V4Ni5 intermetallic [I4/mmm, tetragonal]
functional: PBEsol+DMFT at 600 K with a fixed double counting, paramagnetic
paramagnet's gap by DMFT: 0.0 eV
mass enhancement by DMFT: 1.40
electronic heat capacity coefficient γ by DMFT, per formula unit: 32.0 mJ/(mol K²)
largest instantaneous local moment along one axis by DMFT: 1.92 μB
paramagnet's largest lasting local moment along one axis by DMFT: 0.35 μB